Computed values

[DFT-r2SCAN] Hf4Pt4TlInSb2 (I-4): volume = 21.4 Å3/atom
[PBE0] monoclinic ZrO2 (P21/c), Mg on Zr's site next to Sr on Zr's site: complex binding energy ((Mg_Zr-Sr_Zr)′′′′ from Mg_Zr′′ + Sr_Zr′′, positive means attraction) = -0.51 eV
[r²SCAN+U] FeSeO4 (Pmn21): elastic tensor component C44 = 46.5 GPa, elastic tensor component C55 = 29.0 GPa, elastic tensor component C66 = 31.1 GPa
[DFT-r2SCAN] Al10 Co2 La1 (#63): n(Al 3p) per atom summed over filled states = 2.1, E_F-referenced center of mass of the occupied Al 3p partial DOS = -4.31 eV
[r²SCAN with spin–orbit coupling] ordered Cd0.5Zn0.5GeP2 (#82): undoped Seebeck coefficient α at 900 K (scattering rate ∝ DOS) = -553 μV K⁻¹
[DFT-r2SCAN] Au1 Pd2 Zn9 (#123): modulus of rigidity (G) = 34.1 GPa, modulus of elasticity = 93.8 GPa, transverse contraction ratio = 0.38, density = 9.74 g/cm^3, bulk modulus (K) = 126 GPa, elastic anisotropy index Aᵁ = 3.7
[r²SCAN+U] Co2 F5 (#2): m_h at 23° to the (100) plane normal = 26 m_e, hole effective mass along a direction 17° from [1−1−1] = 38 m_e
[r²SCAN+U] SmCrTeO6 (P-31c): first moment of the normalized samarium partial phonon density of states = 123 cm^-1, first moment of the normalized chromium partial phonon density of states = 330 cm^-1, first moment of the normalized tellurium partial phonon density of states = 261 cm^-1, first moment of the normalized oxygen partial phonon density of states = 466 cm^-1
[DFT-r2SCAN] Ba1 Ga2 Mg1 Zn1 (#119): K_0 = 47 GPa
[BLYP] BaAgGa3 (I4mm): near-Fermi-level density of states (DOS, window half-width ≈ 0.2 eV) = 0.420 states/eV per atom
[PET-OMat-S (machine-learned potential)] Ca2CdIn (P4/mmm): frequency of the lowest Γ-point optical mode (negative values denote imaginary frequencies) = 69.10 cm^-1
[DFT-r2SCAN] Pd4 Sb2 Sr1 (100) surface (#136): specific surface energy = 0.93 J/m2
[DFT-HSE06] Co1 Pt3 (#221): frequency of the lowest Γ-point optical mode (negative values denote imaginary frequencies) = 115.0 cm^-1
[DFT-r2SCAN] Li1 S3 Tl1 U1 (#63): electron effective mass m* = 2.90 m_e
[r²SCAN+rVV10] Br4 K1 Sc1 (#15): calculated bandgap energy = 3.19 eV
[r²SCAN+rVV10] Al (110)/ScGe (010) interface: interfacial work of separation = 2.02 J/m2, shortest interfacial contact distance = 2.55 Å, ΔΦ (Al relative to ScGe) = 1.40 eV